- NaPb3 in Pm-3m: r2SCAN incompressibility 37 GPa
- MgPt4Sn7 in P-43m: r2SCAN incompressibility 105 GPa
- V4Ru5Ir in C2/m: r2SCAN incompressibility 284 GPa
- Ag2Sc2SnS6 in C2/m: r2SCAN incompressibility 37 GPa
- HfV4Mo in F-43m: r2SCAN incompressibility 187 GPa
- Ti4Co2Al5 in P2/m: r2SCAN incompressibility 125 GPa
- Cs2Cu2TiS4 in P42/mcm: r2SCAN+rVV10 incompressibility 40 GPa
- CuCoGaO4 in Imma: r2SCAN+U incompressibility 191 GPa